RuO2 (Pbcn), 99Ru Mössbauer spectrum
functional: r²SCAN
chemical isomer shift of Ru relative to ruthenium metal: -0.29 mm/s
Mössbauer quadrupole coupling of ruthenium: -0.47 mm/s
principal component of the electric field gradient at the ruthenium site: -6.03 ×10²¹ V/m²
asymmetry parameter of the electric field gradient at Ru: 0.42

Ru4Sr3Ge4 (I-43m), 99Ru Mössbauer spectrum
functional: r²SCAN
chemical isomer shift of Ru relative to ruthenium metal: -0.41 mm/s
Mössbauer quadrupole coupling of ruthenium: -0.28 mm/s
principal component of the electric field gradient at the ruthenium site: -3.67 ×10²¹ V/m²
asymmetry parameter of the electric field gradient at Ru: 0.00